Computed values

## KLuSe<sub>2</sub> in R-3m, no. 166
r2SCAN+rVV10 results
Lu NQCC (absolute value): 162 MHz
maximum lutetium nuclear quadrupole resonance (NQR) frequency: 34.7 MHz
selenium electric field gradient (V<sub>zz</sub>): -0.49 ×10²¹ V/m²
asymmetry parameter of the electric field gradient at Se: 0.00

## CdI2-type VI2 in P-3m1, +1.5% uniaxial strain along [1-100]
MACE-MPA-0+D3(BJ) (machine-learned potential) results
strain-induced change in total energy: 1.323 meV atom⁻¹
applied uniaxial stress (σ > 0 for tension): 0.876 GPa